Simulation summary

Crystal; Space group; Case; Functional; Remark; Result; experiment
Hf3Se2; I4/mmm; under uniaxial strain of +1.5% in the [110] direction, other dimensions fixed; r2SCAN+D3(BJ); -; lowest zone-center optical phonon frequency (negative if imaginary) 70.79 cm^-1; -
KRbNaBiF6; F-43m; same cell size and shape as KRbNaInF6; hybrid DFT (HSE06); -; lowest zone-center optical phonon frequency (negative if imaginary) -107.4 cm^-1; -
Hf2WIn; P4/mmm; -; AM05; -; lowest zone-center optical phonon frequency (negative if imaginary) 99.51 cm^-1; -
LaScIn; P4/nmm; -; PET-OMAD-S (machine-learned potential); -; lowest zone-center optical phonon frequency (negative if imaginary) 52.61 cm^-1; -
ScNbSn; P4/nmm; -; DFT (PBEsol); -; lowest zone-center optical phonon frequency (negative if imaginary) 83.31 cm^-1; -
Si2CSn; Fmm2; +3% biaxial (010) strain at constant perpendicular cell length; BEEF-vdW; -; lowest zone-center optical phonon frequency (negative if imaginary) 140.4 cm^-1; -
LaFeGe3; I4mm; -2.25% biaxial (001) strain at constant perpendicular cell length; DFT (PBEsol); -; lowest zone-center optical phonon frequency (negative if imaginary) 115.2 cm^-1; -
LiNa2BiBr6; R3; -; DFT (r2SCAN); -; "lowest zone-center optical phonon frequency (negative if imaginary) 43.85 cm^-1; one-third of the trace of the high-frequency dielectric tensor 3.296; long-wavelength index of refraction (isotropic average) 1.815; refractive index difference n_e − n_o -0.131"; -
Ba2Cd2Au4ZnCu; C222; -; PET-MAD-S 1.6 (machine-learned potential); -; lowest zone-center optical phonon frequency (negative if imaginary) 26.62 cm^-1; -
AgCuF6; R-3; -; DFT (r2SCAN); -; lowest zone-center optical phonon frequency (negative if imaginary) 132.7 cm^-1; -
AlB2N3; Imm2; P = 8 GPa; DFT (r2SCAN); -; "lowest zone-center optical phonon frequency (negative if imaginary) 367.3 cm^-1; average lattice thermal conductivity at 300 K 178.1 W/(m·K); average lattice thermal conductivity of the isotopically pure crystal at 300 K 190.3 W/(m·K)"; -
LiCuGa2Se4; I-4; uniaxially strained by +0.75% along [110]; DFT (r2SCAN); -; "lowest zone-center optical phonon frequency (negative if imaginary) 68.32 cm^-1; one-third of the trace of the high-frequency dielectric tensor 7.106; long-wavelength index of refraction (isotropic average) 2.666"; -
KCuO; I4/mmm; -; SOGGA; -; lowest zone-center optical phonon frequency (negative if imaginary) 59.59 cm^-1; -
ordered MgMnS1.5Se0.5; R-3m; -; PET-OMat-S (machine-learned potential); not the ground state; lowest zone-center optical phonon frequency (negative if imaginary) 74.74 cm^-1; -
ordered Cs1.5K0.5AuAs0.5P0.5; Pm; biaxial ε_∥ = +1%, (001) plane; DFT (PBEsol); -; lowest zone-center optical phonon frequency (negative if imaginary) 33.67 cm^-1; -
ordered Mg0.25Zn0.75WO4; P2; -; PET-OMAD-S+D3(BJ) (machine-learned potential); -; lowest zone-center optical phonon frequency (negative if imaginary) 89.23 cm^-1; -
In3AsS3; Cm; uniaxially strained by +1.5% along [001]; DFT (r2SCAN); -; lowest zone-center optical phonon frequency (negative if imaginary) 34.03 cm^-1; -
InAl2As2Bi; P3m1; same cell size and shape as InAl2As2Sb; DFT (PBEsol); -; lowest zone-center optical phonon frequency (negative if imaginary) 29.89 cm^-1; -
Cs2YbCl4; I4/mmm; biaxial ε_∥ = -0.75%, (001) plane; SevenNet-0+D3(BJ) (machine-learned potential); -; lowest zone-center optical phonon frequency (negative if imaginary) 33.32 cm^-1; -
InGaPAs; P3m1; -0.8% biaxial strain in the (10-10) plane; GFN1-xTB (tight binding); -; lowest zone-center optical phonon frequency (negative if imaginary) 24.45 cm^-1; -
AuBiOTe; Cmme; P = 4.5 GPa; PET-MAD-S 1.6 (machine-learned potential); -; lowest zone-center optical phonon frequency (negative if imaginary) 25.68 cm^-1; -
wurtzite gallium mononitride; P6_3mc; biaxial ε_∥ = +2%, (10-10) plane; GFN1-xTB (tight binding); -; lowest zone-center optical phonon frequency (negative if imaginary) 98.28 cm^-1; -
ZnGa2SiN4; I-42m; -; DFT (PBEsol); -; "lowest zone-center optical phonon frequency (negative if imaginary) 181.1 cm^-1; one-third of the trace of the high-frequency dielectric tensor 5.558; long-wavelength index of refraction (isotropic average) 2.357; refractive index difference n_e − n_o -0.012"; -
scheelite-type barium tungsten oxide; -; -3% biaxial (001) strain at constant perpendicular cell length; DFT (PBEsol); -; "lowest zone-center optical phonon frequency (negative if imaginary) 50.89 cm^-1; one-third of the trace of the high-frequency dielectric tensor 3.707; long-wavelength index of refraction (isotropic average) 1.925; refractive index difference n_e − n_o 0.011"; unstrained BaWO4 (tetragonal, I41/a): refractive index 1.84 (at 1064 nm)